First-principles data

At the GGA-PBEsol level, Mn3BeO6 in R3 (remark: another spin order may be lower) shows a net magnetic moment of 1.0 μB per formula unit.